Simulation summary

## orthorhombic RhAu3Zn7 in Cmcm
DFT (r2SCAN) results
calculated band gap including spin-orbit coupling: 0.00 eV

## CsAlSi16 in Fd-3m
DFT (r2SCAN) results
E_form: 0.01 eV per atom

## tetragonal RbCuMn2Cl7 in I-4m2
hybrid DFT (HSE06) results
max abs(m) in Mn atomic spheres: 4.45 μ_B
max abs(m) in Cu atomic spheres: 0.70 μ_B

## In2Se2S in I41md
r²SCAN+rVV10 results
crystal density: 4.23 g/cc
ΔE vs. competing phases: 86 meV atom⁻¹
atomization energy per atom: 3.38 eV per atom